First-principles data

Hole carriers in As2Bi4S3 in P-3m1, #164 was studied in HSE06 with spin–orbit coupling, where its Seebeck coefficient α for a doping density of 1e+20/cm³ at 900 K equals 154 μV/K.
Hole carriers in O5Pb2S in C2/m, #12 was studied in r²SCAN with spin–orbit coupling, where its Seebeck coefficient α for a doping density of 1e+18/cm³ at 900 K equals 809 μV/K, its Seebeck coefficient α for a doping density of 1e+19/cm³ at 900 K equals 611 μV/K, its Seebeck coefficient α for a doping density of 1e+20/cm³ at 900 K equals 413 μV/K and its Seebeck coefficient α for a doping density of 1e+21/cm³ at 900 K equals 215 μV/K.
N-type conduction in AgP3S6 in P2/c, #13 was studied in HSE06 with spin–orbit coupling, where its Seebeck coefficient α for a doping density of 1e+18/cm³ at 900 K equals -741 μV/K, its Seebeck coefficient α for a doping density of 1e+19/cm³ at 900 K equals -543 μV/K, its Seebeck coefficient α for a doping density of 1e+20/cm³ at 900 K equals -346 μV/K and its Seebeck coefficient α for a doping density of 1e+21/cm³ at 900 K equals -159 μV/K.
Within HSE06 with spin–orbit coupling, hole carriers in intermetallic SrRh2Ga2 in Fddd, #70 is found to have a Seebeck coefficient α for a doping density of 1e+18/cm³ at 900 K of -46 μV/K, a Seebeck coefficient α for a doping density of 1e+19/cm³ at 900 K of -35 μV/K, a Seebeck coefficient α for a doping density of 1e+20/cm³ at 900 K of 68 μV/K and a Seebeck coefficient α for a doping density of 1e+21/cm³ at 900 K of 141 μV/K.
Within HSE06 with spin–orbit coupling, hole carriers in Rh2O3(III)-type In2O3 (remark: The holes are so heavy that they may hop rather than move in bands, which the calculation assumes) is found to have a Seebeck coefficient α for a doping density of 1e+18/cm³ at 900 K of 914 μV/K, a Seebeck coefficient α for a doping density of 1e+19/cm³ at 900 K of 716 μV/K, a Seebeck coefficient α for a doping density of 1e+20/cm³ at 900 K of 518 μV/K and a Seebeck coefficient α for a doping density of 1e+21/cm³ at 900 K of 319 μV/K.
Within r²SCAN with spin–orbit coupling, electrons in Sr2SeS in R-3m is found to have a Seebeck coefficient α for a doping density of 1e+18/cm³ at 900 K of -637 μV/K, a Seebeck coefficient α for a doping density of 1e+19/cm³ at 900 K of -439 μV/K, a Seebeck coefficient α for a doping density of 1e+20/cm³ at 900 K of -246 μV/K and a Seebeck coefficient α for a doping density of 1e+21/cm³ at 900 K of -89 μV/K.
Within HSE06 with spin–orbit coupling, n-type conduction in magnesium sulfide MgS2 in Pa-3, #205 is found to have a Seebeck coefficient α for a doping density of 1e+18/cm³ at 900 K of -785 μV/K, a Seebeck coefficient α for a doping density of 1e+19/cm³ at 900 K of -586 μV/K, a Seebeck coefficient α for a doping density of 1e+20/cm³ at 900 K of -389 μV/K and a Seebeck coefficient α for a doping density of 1e+21/cm³ at 900 K of -197 μV/K.
Hole carriers in InSe3Si in P-31m, #162 was studied in r²SCAN with spin–orbit coupling, where its Seebeck coefficient α for a doping density of 1e+18/cm³ at 900 K equals 744 μV/K, its Seebeck coefficient α for a doping density of 1e+19/cm³ at 900 K equals 552 μV/K, its Seebeck coefficient α for a doping density of 1e+20/cm³ at 900 K equals 354 μV/K and its Seebeck coefficient α for a doping density of 1e+21/cm³ at 900 K equals 163 μV/K.
Within r²SCAN with spin–orbit coupling, n-type conduction in strontium gallium oxide Sr3Ga2O6 in I4/mmm, #139 is found to have a Seebeck coefficient α for a doping density of 1e+18/cm³ at 900 K of -539 μV/K, a Seebeck coefficient α for a doping density of 1e+19/cm³ at 900 K of -343 μV/K and a Seebeck coefficient α for a doping density of 1e+20/cm³ at 900 K of -162 μV/K.
Within HSE06 with spin–orbit coupling, hole carriers in β-Li2O3Ti is found to have a Seebeck coefficient α for a doping density of 1e+18/cm³ at 900 K of 840 μV/K, a Seebeck coefficient α for a doping density of 1e+19/cm³ at 900 K of 642 μV/K, a Seebeck coefficient α for a doping density of 1e+20/cm³ at 900 K of 444 μV/K and a Seebeck coefficient α for a doping density of 1e+21/cm³ at 900 K of 250 μV/K.
Within HSE06 with spin–orbit coupling, n-type conduction in AsCaO6Sb in P-31c, #163 is found to have a Seebeck coefficient α for a doping density of 1e+18/cm³ at 900 K of -532 μV/K, a Seebeck coefficient α for a doping density of 1e+19/cm³ at 900 K of -336 μV/K and a Seebeck coefficient α for a doping density of 1e+20/cm³ at 900 K of -155 μV/K.
Within HSE06 with spin–orbit coupling, electrons in WMoSe4 in P-3m1 is found to have a Seebeck coefficient α for a doping density of 1e+18/cm³ at 900 K of -722 μV/K, a Seebeck coefficient α for a doping density of 1e+19/cm³ at 900 K of -532 μV/K, a Seebeck coefficient α for a doping density of 1e+20/cm³ at 900 K of -335 μV/K and a Seebeck coefficient α for a doping density of 1e+21/cm³ at 900 K of -152 μV/K.
Hole carriers in barium calcium germanide BaCaGe in Pnma, #62 was studied in HSE06 with spin–orbit coupling, where its Seebeck coefficient α for a doping density of 1e+18/cm³ at 900 K equals -170 μV/K, its Seebeck coefficient α for a doping density of 1e+19/cm³ at 900 K equals 375 μV/K, its Seebeck coefficient α for a doping density of 1e+20/cm³ at 900 K equals 338 μV/K and its Seebeck coefficient α for a doping density of 1e+21/cm³ at 900 K equals 159 μV/K.
Electrons in GeP2S6 in R3 was studied in r²SCAN with spin–orbit coupling (remark: The undoped crystal's own electrons and holes change the coefficient by 10 μV/K or more up to 10¹⁸ per cm³ at 900 K, and the second set's often at heavier doping and lower temperature too. Those values hang on the gap, and on giving electrons and holes the same relaxation time. r2SCAN usually makes a gap too narrow. HSE06 gives these bands a gap of 1.79 eV), where its Seebeck coefficient α for a doping density of 1e+18/cm³ at 900 K equals -606 μV/K, its Seebeck coefficient α for a doping density of 1e+19/cm³ at 900 K equals -520 μV/K, its Seebeck coefficient α for a doping density of 1e+20/cm³ at 900 K equals -328 μV/K and its Seebeck coefficient α for a doping density of 1e+21/cm³ at 900 K equals -145 μV/K.
N-type conduction in ClOTb in P4/nmm, #129 was studied in HSE06 hybrid DFT, where its Seebeck coefficient α for a doping density of 1e+18/cm³ at 900 K equals -587 μV/K, its Seebeck coefficient α for a doping density of 1e+19/cm³ at 900 K equals -392 μV/K, its Seebeck coefficient α for a doping density of 1e+20/cm³ at 900 K equals -222 μV/K and its Seebeck coefficient α for a doping density of 1e+21/cm³ at 900 K equals -155 μV/K.
N-type conduction in CsCl-type GaRh was studied in r²SCAN with spin–orbit coupling (remark: The undoped crystal's own electrons and holes change the coefficient by 10 μV/K or more up to 10²¹ per cm³ at 300 K, up to 10²¹ at 600 K and up to 10²¹ at 900 K, and the second set's often at heavier doping and lower temperature too. Those values hang on the overlap, and on giving electrons and holes the same relaxation time. HSE06 gives these bands no gap), where its Seebeck coefficient α for a doping density of 1e+18/cm³ at 900 K equals -14 μV/K, its Seebeck coefficient α for a doping density of 1e+19/cm³ at 900 K equals -14 μV/K, its Seebeck coefficient α for a doping density of 1e+20/cm³ at 900 K equals -14 μV/K and its Seebeck coefficient α for a doping density of 1e+21/cm³ at 900 K equals -15 μV/K.
N-type conduction in beryllium phosphide BeP2 in C2/c, #15 was studied in HSE06 with spin–orbit coupling, where its Seebeck coefficient α for a doping density of 1e+18/cm³ at 900 K equals -685 μV/K, its Seebeck coefficient α for a doping density of 1e+19/cm³ at 900 K equals -487 μV/K, its Seebeck coefficient α for a doping density of 1e+20/cm³ at 900 K equals -293 μV/K and its Seebeck coefficient α for a doping density of 1e+21/cm³ at 900 K equals -124 μV/K.
Holes in YSc3S6 in P21/m was studied in HSE06 with spin–orbit coupling, where its Seebeck coefficient α for a doping density of 1e+18/cm³ at 900 K equals 600 μV/K, its Seebeck coefficient α for a doping density of 1e+19/cm³ at 900 K equals 402 μV/K, its Seebeck coefficient α for a doping density of 1e+20/cm³ at 900 K equals 209 μV/K and its Seebeck coefficient α for a doping density of 1e+21/cm³ at 900 K equals 56 μV/K.
Within r²SCAN with spin–orbit coupling, electrons in BaTa2O3(AsO4)2 in R-3m is found to have a Seebeck coefficient α for a doping density of 1e+18/cm³ at 900 K of -643 μV/K, a Seebeck coefficient α for a doping density of 1e+19/cm³ at 900 K of -446 μV/K, a Seebeck coefficient α for a doping density of 1e+20/cm³ at 900 K of -254 μV/K and a Seebeck coefficient α for a doping density of 1e+21/cm³ at 900 K of -132 μV/K.
Hole carriers in BaO7Te2Zn in Ama2, #40 was studied in HSE06 with spin–orbit coupling, where its Seebeck coefficient α for a doping density of 1e+18/cm³ at 900 K equals 751 μV/K, its Seebeck coefficient α for a doping density of 1e+19/cm³ at 900 K equals 553 μV/K, its Seebeck coefficient α for a doping density of 1e+20/cm³ at 900 K equals 355 μV/K and its Seebeck coefficient α for a doping density of 1e+21/cm³ at 900 K equals 161 μV/K.
Within r²SCAN with spin–orbit coupling, hole carriers in magnesium beryllium selenide MgBe2Se3 in Cc, #9 is found to have a Seebeck coefficient α for a doping density of 1e+18/cm³ at 900 K of 698 μV/K, a Seebeck coefficient α for a doping density of 1e+19/cm³ at 900 K of 500 μV/K, a Seebeck coefficient α for a doping density of 1e+20/cm³ at 900 K of 306 μV/K and a Seebeck coefficient α for a doping density of 1e+21/cm³ at 900 K of 136 μV/K.
Within HSE06 with spin–orbit coupling, hole carriers in CuAu-ordered CuInS2 in P-4m2, #115 is found to have a Seebeck coefficient α for a doping density of 1e+18/cm³ at 900 K of 726 μV/K, a Seebeck coefficient α for a doping density of 1e+19/cm³ at 900 K of 541 μV/K, a Seebeck coefficient α for a doping density of 1e+20/cm³ at 900 K of 345 μV/K and a Seebeck coefficient α for a doping density of 1e+21/cm³ at 900 K of 162 μV/K.
Within HSE06 with spin–orbit coupling, n-type conduction in iridium antimonide IrSb2 in P21/c, #14 is found to have a Seebeck coefficient α for a doping density of 1e+18/cm³ at 900 K of 1 μV/K, a Seebeck coefficient α for a doping density of 1e+19/cm³ at 900 K of -479 μV/K, a Seebeck coefficient α for a doping density of 1e+20/cm³ at 900 K of -346 μV/K and a Seebeck coefficient α for a doping density of 1e+21/cm³ at 900 K of -154 μV/K.
N-type conduction in BKO2 in R-3c, #167 was studied in HSE06 with spin–orbit coupling, where its Seebeck coefficient α for a doping density of 1e+18/cm³ at 900 K equals -567 μV/K, its Seebeck coefficient α for a doping density of 1e+19/cm³ at 900 K equals -370 μV/K and its Seebeck coefficient α for a doping density of 1e+20/cm³ at 900 K equals -183 μV/K.
Within HSE06 with spin–orbit coupling, hole carriers in bismuth sulfide Bi2S3 in R-3c, #167 is found to have a Seebeck coefficient α for a doping density of 1e+18/cm³ at 900 K of 417 μV/K, a Seebeck coefficient α for a doping density of 1e+19/cm³ at 900 K of 346 μV/K, a Seebeck coefficient α for a doping density of 1e+20/cm³ at 900 K of 161 μV/K and a Seebeck coefficient α for a doping density of 1e+21/cm³ at 900 K of 54 μV/K.
N-type conduction in potassium chloride KCl was studied in HSE06 with spin–orbit coupling, where its Seebeck coefficient α for a doping density of 1e+18/cm³ at 900 K equals -532 μV/K, its Seebeck coefficient α for a doping density of 1e+19/cm³ at 900 K equals -335 μV/K and its Seebeck coefficient α for a doping density of 1e+20/cm³ at 900 K equals -154 μV/K.
Hole carriers in F3Ge in Fm-3m, #225 was studied in HSE06 with spin–orbit coupling, where its Seebeck coefficient α for a doping density of 1e+18/cm³ at 900 K equals 786 μV/K, its Seebeck coefficient α for a doping density of 1e+19/cm³ at 900 K equals 588 μV/K, its Seebeck coefficient α for a doping density of 1e+20/cm³ at 900 K equals 389 μV/K and its Seebeck coefficient α for a doping density of 1e+21/cm³ at 900 K equals 188 μV/K.
Within HSE06 with spin–orbit coupling, hole carriers in Ag2La2O2SSe in P4mm, #99 is found to have a Seebeck coefficient α for a doping density of 1e+18/cm³ at 900 K of 677 μV/K, a Seebeck coefficient α for a doping density of 1e+19/cm³ at 900 K of 479 μV/K, a Seebeck coefficient α for a doping density of 1e+20/cm³ at 900 K of 288 μV/K and a Seebeck coefficient α for a doping density of 1e+21/cm³ at 900 K of 127 μV/K.
Within HSE06 with spin–orbit coupling, electrons in BaSr2As2 in P-3m1 is found to have a Seebeck coefficient α for a doping density of 1e+18/cm³ at 900 K of -700 μV/K, a Seebeck coefficient α for a doping density of 1e+19/cm³ at 900 K of -502 μV/K, a Seebeck coefficient α for a doping density of 1e+20/cm³ at 900 K of -307 μV/K and a Seebeck coefficient α for a doping density of 1e+21/cm³ at 900 K of -132 μV/K.
Within r²SCAN with spin–orbit coupling, hole carriers in cubic antiperovskite OPbSr3 (remark: The undoped crystal's own electrons and holes change the coefficient by 10 μV/K or more up to 10¹⁹ per cm³ at 300 K, up to 10¹⁹ at 600 K and up to 10²⁰ at 900 K, and the second set's often at heavier doping and lower temperature too. Those values hang on the gap, and on giving electrons and holes the same relaxation time. r2SCAN usually makes a gap too narrow. HSE06 gives these bands a gap of 0.02 eV) is found to have a Seebeck coefficient α for a doping density of 1e+18/cm³ at 900 K of 34 μV/K, a Seebeck coefficient α for a doping density of 1e+19/cm³ at 900 K of 56 μV/K and a Seebeck coefficient α for a doping density of 1e+20/cm³ at 900 K of 104 μV/K.
Within HSE06 with spin–orbit coupling, n-type conduction in P2Rb2S6 in Immm, #71 is found to have a Seebeck coefficient α for a doping density of 1e+18/cm³ at 900 K of -696 μV/K, a Seebeck coefficient α for a doping density of 1e+19/cm³ at 900 K of -498 μV/K, a Seebeck coefficient α for a doping density of 1e+20/cm³ at 900 K of -300 μV/K and a Seebeck coefficient α for a doping density of 1e+21/cm³ at 900 K of -110 μV/K.
Within r²SCAN with spin–orbit coupling, holes in Zn4TeSe2S in I-42m is found to have a Seebeck coefficient α for a doping density of 1e+18/cm³ at 900 K of 675 μV/K, a Seebeck coefficient α for a doping density of 1e+19/cm³ at 900 K of 477 μV/K, a Seebeck coefficient α for a doping density of 1e+20/cm³ at 900 K of 286 μV/K and a Seebeck coefficient α for a doping density of 1e+21/cm³ at 900 K of 129 μV/K.